Simulation summary

According to PET-MAD-S 1.6 (machine-learned potential), Cd5Hg2Se7 in #160 (remark: without LO-TO splitting) has a highest Γ-point phonon frequency of 192 cm⁻¹.
At the HSE level, the (10-1) Sr2InNbO6 surface in #14 (terminated by O over O and O, from the bulk band edges) shows an E_vac − E_VBM of 7.36 eV.
At the r²SCAN level, SrGaSn in P3m1 shows a Ga quadrupolar coupling magnitude of 8.68 MHz, a highest-frequency Ga NQR line of 4.34 MHz, a main component Vzz of the EFG tensor at Sn of -1.91 ×10²¹ V/m² and a Sn quadrupolar asymmetry parameter ηQ of 0.00.
According to r²SCAN, ScNb5Mo6 in #71 has a Bader volume averaged over Sc sites of 10.2 Å3, a Bader volume averaged over Nb sites of 15.5 Å3 and a Bader volume averaged over Mo sites of 19.1 Å3.
According to GGA-PBEsol, TaMo2 in #123 has a lowest optical phonon frequency at Γ (imaginary shown as negative) of 81.75 cm⁻¹, an e-ph resistivity at room temperature (I ∥ ab) of 4.407 uOhm cm, a c-axis electron-phonon resistivity at room temperature of 5.081 uOhm cm, an electron-phonon coupling constant λ of 0.250 and a mean free path le of conduction electrons at room temperature of 18.53 nm.
According to HSE, the (110) MgAlON surface in #29 (terminated by O over Mg, from the bulk band edges) has a conduction band minimum below the vacuum level of 0.99 eV.
According to HSE, migration of the Al_{Ga}–V_{Ga} pair in β-gallium(III) oxide (q=-3) (remark: r2SCAN's barrier changed by -0.31 eV from the smaller supercell to the larger, so it may not be converged in the cell's size) has a barrier to migration in the [0 1 0] direction of 2.27 eV and an energy of the highest-lying transition state in which the impurity atom moves of 2.27 eV.
At the LDA (VWN) level, simple cubic bismuth shows an electronic density of states near the Fermi level (within about 0.2 eV) of 0.552 states/eV per atom and an average band velocity magnitude at EF of 16.87 10⁵ m/s.
According to r2SCAN+rVV10, Al4(P2S6)3 in C2 has a stiffness matrix element C46 of -1.8 GPa.
According to r²SCAN, Ti2Fe3Si in #194 has a smallest iron–iron separation d_min of 2.34 Å, a first-neighbor distance r(Fe–Si) of 2.41 Å and a first-neighbor distance r(Ti–Fe) of 2.79 Å.
At the r²SCAN level, MgInF5 in #2 shows an enthalpy of formation of -3.18 eV/atom.
According to r²SCAN, the (110) Tl3TaO4 surface in #217 (same facet, different termination) (remark: perhaps lowered by a distortion) has an E_surf of 0.43 J/m^2.
According to r2SCAN+U+rVV10, Cs4MnSbCl12 in #123 has a computed band-gap energy (incl. SOC) of 0.13 eV.
At the r2SCAN+U+rVV10 level, RbMn2Cl5 in Cmcm shows an enthalpy of formation of -1.78 eV/atom.
According to r2SCAN+rVV10, Fm-3m Co2FeAl(110) on Pnma SrHfO3(001), fit 2 (remark: this method failed a lab check: work of separation) has a work of interfacial separation of 1.40 J/m^2.
At the PET-MAD-S 1.6 (machine-learned potential) level, Ge2N2O in #36 ([010] axis strained uniaxially by +2%) shows a strain energy per atom of 2.324 meV atom⁻¹ and a uniaxial stress (tension positive) of 2.569 GPa.